First-principles data

DFT-HSE06 gives O-site C in a-AlO (atomic ratio Al:O = 40:60) (mean value for the sites sampled) (remark: this method missed its lab check; a learned potential made the glass; only 3 of 6 sites gave a value) a vertical level above valence band (charge 0 to -1) of 4.12 eV and a vertical level below conduction band (charge 0 to -1) of 1.30 eV.
r2SCAN+U predicts that Au2 Ni1 O4 Pd1 (C2/m, monoclinic) has a states at the Fermi level of 0.064 per eV per atom.
DFT-r2SCAN gives O3 Sr1 Zr1 (P4mm, tetragonal) (remark: without LO-TO splitting) a highest zone-center phonon frequency of 562 cm-1.
DFT-r2SCAN gives Zr6CuZn (Pm-3) a reflectance (450 nm) of 63 %, a reflectance (550 nm) of 63 %, a reflectance (633 nm) of 67 % and a reflectance (650 nm) of 67 %.